DFT results

With HSE06, as a correction to r²SCAN+rVV10, we obtain for beta-germanium(IV) selenide(001) surface a surface ionisation energy (IE) of the most stable crystal face calculated with HSE06 of 6.18 eV and a surface electron affinity χ calculated with HSE06 of 3.76 eV.